r2SCAN meta-GGA gives double perovskite Sr2CdTeO6 an energy above the convex hull of 0.0 meV per atom, a cohesive energy per atom of 4.57 eV per atom, a theoretical density of 6.16 g cm⁻³ and a SOC-corrected formation energy of -2.167 eV per atom.